Calculated properties

orthorhombic CoCu₂O₃ in Cmmm, #65; HSE06 (remark: not the ground state; doubtful); total magnetic moment: 1.04 μB/formula unit
rhombohedral Sc₂Mg₃Ga₆Al₉ in R3̄m, #166; r²SCAN; total magnetic moment: 0.00 μB/formula unit
tetragonal WFeIrRh in I4̄m2, #119; LDA; total magnetic moment: 2.33 μB/formula unit
cubic NiGa₂ in Fm3̄m, #225; PBE; total magnetic moment: 0.00 μB/formula unit
monoclinic Al₅Co₂MnPtCu in Pm, #6; LDA (remark: another spin order may be lower); total magnetic moment: 1.51 μB/formula unit
hexagonal Mn₂SeS in P6₃/mmc, #194; r²SCAN; total magnetic moment: 0.00 μB/formula unit
orthorhombic LaV₂Ag in Pmma, #51; r²SCAN; total magnetic moment: 0.23 μB/formula unit
hexagonal Pu₃PtIn₃Ge₂ in P6̄2m, #189; r²SCAN; total magnetic moment: 16.99 μB/formula unit